DFT results

formula, symmetry, theory, remark, magnetocrystalline anisotropy per atom (positive favours an easy axis over an easy plane) [meV per atom], magnetocrystalline anisotropy energy per unit volume (positive values favor an easy axis) [MJ/m³]
Co2 Mn1 Pt1, Pmmm, PBEsol, not the ground state; doubtful, -0.358, -4.965
Fe1 Ga2 Ir4 Zn1, P4/mmm, LDA, doubtful, -0.136, -1.658